First-principles data

Within hybrid DFT (HSE06), the C_O–W_Hf center in monoclinic HfO2 (remark: C_O–W_Hf(+5) has rearranged away from the named sites; C_O–W_Hf can rearrange into a lower defect) is found to have a pairing energy (C_O^3+ + W_Hf^2+ ⇌ (C_O-W_Hf)^5+, isolated defects minus complex) of -0.26 eV.
Within DFT (r2SCAN), Sb on Sn's site next to interstitial H in rutile SnO2 (space group P42/mnm) is found to have a pairing energy (Sb_Sn^+ + H_i^+ ⇌ (Sb_Sn-H_i)^2+, isolated defects minus complex) of -0.36 eV.
Within hybrid DFT (HSE06), the Hf_Ga–Zn_Ga center in monoclinic Ga2O3 is found to have a pairing energy (Hf_Ga^+ + Zn_Ga^0 ⇌ (Hf_Ga-Zn_Ga)^+, isolated defects minus complex) of 0.16 eV and a pairing energy (Hf_Ga^+ + Zn_Ga^- ⇌ (Hf_Ga-Zn_Ga)^0, isolated defects minus complex) of 0.56 eV.
Within hybrid DFT (HSE06), the H_i–H_i center in c-BN is found to have a pairing energy (H_i^+ + H_i^+ ⇌ (H_i-H_i)^2+, isolated defects minus complex) of -0.39 eV and a pairing energy (H_i^0 + H_i^0 ⇌ (H_i-H_i)^0, isolated defects minus complex) of 3.57 eV.
The Zn_In–V_O center in cubic In2O3 was studied in hybrid DFT (HSE06) (remark: the host may rearrange around Zn_In(+1)), where its pairing energy (Fermi level at the host's own trapped hole's level, isolated defects minus complex) equals 0.17 eV.
Within hybrid DFT (HSE06), the Al_La–Hf_La center in A-La2O3 (remark: the host may rearrange around Al_La–Hf_La(+2)) is found to have a pairing energy (Al_La^+ + Hf_La^+ ⇌ (Al_La-Hf_La)^2+, isolated defects minus complex) of 0.10 eV.
A vacancy of Al next to a vacancy of O in theta-Al2O3 (space group C2/m) was studied in PBE0 (remark: v_Al(-3) may not be converged), where its pairing energy (V_Al^3- + V_O^2+ ⇌ (V_Al-V_O)^-, isolated defects minus complex) equals 4.58 eV, its pairing energy (V_Al^3- + V_O^+ ⇌ (V_Al-V_O)^2-, isolated defects minus complex) equals 2.89 eV and its pairing energy (V_Al^3- + V_O^0 ⇌ (V_Al-V_O)^3-, isolated defects minus complex) equals 0.27 eV.
Within PBE0, the Sr_La–V_La center in rhombohedral AlLaO3 (space group R-3c, No. 167) (remark: Sr_La–v_La(0) has rearranged away from the named sites; the host may rearrange around Sr_La–v_La(0)) is found to have a pairing energy (Sr_La^- + V_La^+ ⇌ (Sr_La-V_La)^0, isolated defects minus complex) of 1.01 eV.